First-principles data

a NiIrSi(210) slab (Pnma) was studied in the study of adsorption in HSE06 (starting from r2SCAN's structures), where its adsorption energy of H by HSE06 equals -0.812 eV.
The (001) surface of HfTi4N4 (I4/m) was studied in the study of adsorption in HSE06 (starting from r2SCAN's structures), where its adsorption energy of H by HSE06 equals -0.485 eV.